DFT results

[r2SCAN] hexagonal close-packed Os: unit-cell volume (2 atoms) = 28.09 Å³, volume per atom = 14.05 Å³
[PBEsol] FeMnNb [Imma]: conventional cell volume (Z = 4) = 149.7 Å³
[SevenNet-l3i5+D3(BJ) (machine-learned potential)] TiNa₃F₈ [Cmcm]: volume of the conventional unit cell (Z = 4) = 688.1 Å³
[HSE06] GaIn₂BSb₂P₂ [Pmm2]: volume of the unit cell (8 atoms) = 194.1 Å³
[PBE] Tl₂Ni₂Tb₃P₄ [P-3m1]: volume of the unit cell (Z = 1) = 239.5 Å³
[PBEsol] Mg₂S₃O [P2₁]: cell volume V = 193.5 Å³, number of atoms in the cell = 12, volume per atom = 16.12 Å³
[RPBE] B2 AuY [Pm-3m]: volume of the unit cell = 48.26 Å³, number of formula units Z = 1
[r2SCAN] Sc3BCl3 [Pm-3m]: conventional cell volume = 129.9 Å³, number of atoms in the cell = 7, volume per atom = 18.56 Å³
[r²SCAN+U] VLiF₃ [P6₃22]: volume of the conventional unit cell (10 atoms) = 104.4 Å³
[PBEsol] LaYO3 [P3m1]: volume of the unit cell = 73.12 Å³, number of formula units Z = 1, volume per atom = 14.62 Å³
[PET-OMat-S (machine-learned potential)] Pd₂PuSi₂ [I4/mmm]: unit cell volume (Z = 2) = 172.5 Å³
[PBEsol] AgCuSbO₃ [Pc]: unit cell volume = 314.5 Å³, number of atoms in the cell = 24, volume per atom = 13.10 Å³
[r²SCAN+rVV10] CaInAlTe4 [I-4]: volume of the conventional unit cell = 495.2 Å³, number of formula units Z = 2
[r²SCAN+rVV10] Ta₁₄S₂₉ [P1]: unit-cell volume (43 atoms) = 852.3 Å³
[PBEsol+D3(BJ)+U] SrZn2GaSi [I4mm]: cell volume V (Z = 2) = 181.6 Å³, volume per atom = 18.16 Å³
[r2SCAN] ordered Mg₀.₄Cd₀.₆Se₀.₄Te₀.₆ [F222]: volume of the conventional unit cell = 1279 Å³, number of atoms in the cell = 40